First-principles data

## Ca4Ta6O19 (I23), temperature: 300
PET-OMAD, anharmonic (SCPH), at 300 K, on a structure that the potential relaxed and DFT didn't results
MLIP-based SCPH volume V at T = 300 K: 13.66 Å³ per atom
lattice vibrational entropy at T = 300 K (SCPH, ML force field): 612 J/(mol K)

## CrPd3Pt12 (P4/mmm)
r2SCAN results
convex hull distance ΔE_hull: 3 meV per atom
E_coh per atom: 5.36 eV atom⁻¹
density of states at the Fermi energy: 1.66 per eV per atom
bare electronic specific heat coefficient γ: 62.6 mJ/(mol K²)
ρ: 18.68 g cm⁻³
spin-orbit-corrected formation energy per atom: -0.110 eV atom⁻¹

## Sr2AgIn (P21/m)
r2SCAN results
convex hull distance ΔE_hull: 43 meV per atom
E_coh per atom: 2.60 eV atom⁻¹
density of states at the Fermi energy: 0.65 per eV per atom
bare electronic specific heat coefficient γ: 6.08 mJ/(mol K²)
ρ: 4.81 g cm⁻³

## Fe2Pd8In (C2/m)
r2SCAN results
convex hull distance ΔE_hull: 21 meV per atom
E_coh per atom: 4.31 eV atom⁻¹
density of states at the Fermi energy: 0.53 per eV per atom
bare electronic specific heat coefficient γ: 13.8 mJ/(mol K²)
ρ: 10.87 g cm⁻³

## SrNiIn4 (Cmcm)
r2SCAN results
convex hull distance ΔE_hull: 16 meV per atom
E_coh per atom: 3.07 eV atom⁻¹
density of states at the Fermi energy: 0.37 per eV per atom
bare electronic specific heat coefficient γ: 5.28 mJ/(mol K²)
ρ: 7.14 g cm⁻³

## ordered W0.75Mo0.25S2 (P-6m2)
r2SCAN+rVV10 results
S_vib(50 K): 4.2 J/(mol K)
S_vib(100 K): 15.6 J/(mol K)
S_vib(200 K): 42.6 J/(mol K)
S_vib(298 K): 65.7 J/(mol K)
S_vib(600 K): 113.1 J/(mol K)
S_vib(1000 K): 150.3 J/(mol K)

## Ca8N4Se (F-43m)
r2SCAN results
constant-volume heat capacity at 50 K: 57 J/(mol K)
constant-volume heat capacity at 100 K: 151 J/(mol K)
constant-volume heat capacity at 200 K: 251 J/(mol K)
constant-volume heat capacity at 298 K: 287 J/(mol K)
constant-volume heat capacity at 600 K: 315 J/(mol K)
constant-volume heat capacity at 1000 K: 321 J/(mol K)

## SrCo2GeP (Fmm2), Fmm2 order
PBEsol+DMFT results
Sommerfeld constant: 21.255 mJ/(mol K²)

## ScAl2Si2 (P-3m1)
r2SCAN results
convex hull distance ΔE_hull: 60 meV per atom
E_coh per atom: 4.43 eV atom⁻¹
density of states at the Fermi energy: 0.34 per eV per atom
bare electronic specific heat coefficient γ: 4.00 mJ/(mol K²)
ρ: 2.79 g cm⁻³

## YOsGeSi (P21/m)
r2SCAN results
convex hull distance ΔE_hull: 0.0 meV per atom
E_coh per atom: 5.97 eV atom⁻¹
density of states at the Fermi energy: 0.31 per eV per atom
bare electronic specific heat coefficient γ: 2.92 mJ/(mol K²)
ρ: 8.51 g cm⁻³
spin-orbit-corrected formation energy per atom: -0.760 eV atom⁻¹

## Ag3IrBr8 (R-3m)
r2SCAN+rVV10 results
convex hull distance ΔE_hull: 1 meV per atom
E_coh per atom: 2.77 eV atom⁻¹
density of states at the Fermi energy: 0.85 per eV per atom
bare electronic specific heat coefficient γ: 23.9 mJ/(mol K²)
ρ: 5.98 g cm⁻³
spin-orbit-corrected formation energy per atom: -0.360 eV atom⁻¹

## UBN (Cmcm)
r2SCAN results
convex hull distance ΔE_hull: 0.0 meV per atom
E_coh per atom: 6.70 eV atom⁻¹
density of states at the Fermi energy: 0.28 per eV per atom
bare electronic specific heat coefficient γ: 1.98 mJ/(mol K²)
ρ: 12.22 g cm⁻³
spin-orbit-corrected formation energy per atom: -1.244 eV atom⁻¹
experiment: density = 12.39 g/cm³ (orthorhombic, X-ray density from lattice parameters, X-ray diffraction)

## CrMnAsP (Pm), 1 + 1 superlattice
PBEsol+DMFT results
Sommerfeld constant: 36.008 mJ/(mol K²)

## LiV4O10 (P1)
harmonic phonons (r2SCAN+U, with PBEsol+U's Born charges) results
vibrational entropy at 298 K (r2SCAN+U): 284 J/(mol K)
CV at 298 K (harmonic, r²SCAN+U): 268 J/(mol K)
lowest phonon frequency at cell-doubling wave vectors (r2SCAN+U, negative if imaginary): 30 cm⁻¹
upper limit over lower limit of the lowest-frequency gap in the r2SCAN+U phonon spectrum (set to 1 without a gap): 1.03
ω_max(Γ) (r2SCAN+U, no LO-TO splitting): 1047 cm⁻¹
largest imaginary phonon frequency (r2SCAN+U, reported as negative, 0 if none): 0 cm⁻¹

## B2 CoGa
r2SCAN results
directionally averaged linear coefficient of thermal expansion (CTE) at 300 K: 11.31 ppm/°C
mode-averaged Grüneisen parameter at T = 300 K: 2.023
Cp (300 K): 47.78 J/(mol K)
S at 298.15 K: 56.96 J/(mol K)

## Sn3S4 (C2/m)
r2SCAN+rVV10 results
constant-volume heat capacity at 50 K: 60.2 J/(mol K)
constant-volume heat capacity at 100 K: 111.3 J/(mol K)
constant-volume heat capacity at 200 K: 151.9 J/(mol K)
constant-volume heat capacity at 298 K: 163.8 J/(mol K)
constant-volume heat capacity at 600 K: 171.5 J/(mol K)
constant-volume heat capacity at 1000 K: 173.6 J/(mol K)

## beta-V3S
r2SCAN results
constant-volume heat capacity at 50 K: 9.2 J/(mol K)
constant-volume heat capacity at 100 K: 38.8 J/(mol K)
constant-volume heat capacity at 200 K: 74.0 J/(mol K)
constant-volume heat capacity at 298 K: 86.4 J/(mol K)
constant-volume heat capacity at 600 K: 96.0 J/(mol K)
constant-volume heat capacity at 1000 K: 98.4 J/(mol K)

## sodium trithiophosphate (Na3POS3) (Cmc21)
r2SCAN results
constant-volume heat capacity at 50 K: 48.8 J/(mol K)
constant-volume heat capacity at 100 K: 101.6 J/(mol K)
constant-volume heat capacity at 200 K: 149.6 J/(mol K)
constant-volume heat capacity at 298 K: 169.6 J/(mol K)
constant-volume heat capacity at 600 K: 189.6 J/(mol K)
constant-volume heat capacity at 1000 K: 196.0 J/(mol K)

## Ba2Au2Ga (C2/m)
r2SCAN results
convex hull distance ΔE_hull: 69 meV per atom
E_coh per atom: 3.44 eV atom⁻¹
density of states at the Fermi energy: 0.61 per eV per atom
bare electronic specific heat coefficient γ: 7.20 mJ/(mol K²)
ρ: 7.92 g cm⁻³
spin-orbit-corrected formation energy per atom: -0.695 eV atom⁻¹

## CuBS2 (I-42d)
r2SCAN results
S_vib(50 K): 5.2 J/(mol K)
S_vib(100 K): 20.4 J/(mol K)
S_vib(200 K): 53.2 J/(mol K)
S_vib(298 K): 81.6 J/(mol K)
S_vib(600 K): 142.0 J/(mol K)
S_vib(1000 K): 190.8 J/(mol K)

## TiMnGaC (P63mc), (10-10)-oriented surface, 5.1 Å film
PBEsol+DMFT results
Sommerfeld constant: 36.400 mJ/(mol K²)

## Zr5Mn4Fe (P4/mmm)
r2SCAN results
convex hull distance ΔE_hull: 124 meV per atom
E_coh per atom: 4.61 eV atom⁻¹
density of states at the Fermi energy: 0.95 per eV per atom
bare electronic specific heat coefficient γ: 22.4 mJ/(mol K²)
ρ: 6.54 g cm⁻³

## YAlTiO5 (Pbam)
r2SCAN results
S_vib(50 K): 4.0 J/(mol K)
S_vib(100 K): 20.8 J/(mol K)
S_vib(200 K): 72.0 J/(mol K)
S_vib(298 K): 121.6 J/(mol K)
S_vib(600 K): 236.8 J/(mol K)
S_vib(1000 K): 332.8 J/(mol K)

## Ba2GeN2 (Cmce)
r2SCAN results
constant-volume heat capacity at 50 K: 43.0 J/(mol K)
constant-volume heat capacity at 100 K: 74.5 J/(mol K)
constant-volume heat capacity at 200 K: 100.0 J/(mol K)
constant-volume heat capacity at 298 K: 110.5 J/(mol K)
constant-volume heat capacity at 600 K: 120.5 J/(mol K)
constant-volume heat capacity at 1000 K: 123.0 J/(mol K)